Calculated properties

| Formula | Symmetry | Case | Functional | Remark | Result |
|---|---|---|---|---|---|
| K6Co2O7 | P21/c | - | r2SCAN+U | - | formation energy -1.46 eV per atom |
| LaYO3 | Pmn21 | - | r²SCAN | - | energy of mixing from Y2O3 and La2O3 in the Pnma structure 37.34 meV/atom |
| Na4AgF5 | Immm | Cd dopant on an Ag site (CdAg), defect formation energy minimized over growth conditions | r2SCAN with HSE06 band edges | further charges may be stable | formation energy with Fermi level in mid gap 1.78 eV |
| ZnTeO4 | Cmmm | temperature: 300 | Boltzmann equation in PET-MAD, on a structure that the potential relaxed and DFT didn't | - | mean lattice thermal conductivity at 300 K by the Boltzmann equation in a learned potential 15.64 W/(m K); lattice thermal conductivity in its best direction at 300 K by the Boltzmann equation in a learned potential 26.09 W/(m K); lattice thermal conductivity in its worst direction at 300 K by the Boltzmann equation in a learned potential 5.27 W/(m K); ratio of the best direction's lattice thermal conductivity to the worst's at 300 K by the Boltzmann equation in a learned potential 4.95; mean lattice thermal conductivity with one isotope of each element at 300 K by the Boltzmann equation in a learned potential 16.04 W/(m K); mean width of the phonons, as a share of their frequency, at 300 K by the Boltzmann equation in a learned potential 1.87 % |